First-principles data

1. ZrVSb (space group I4/mmm): r2SCAN density 7.49 g/cm³, cohesive energy 4.84 eV/atom, states at Fermi level 0.57 per eV per atom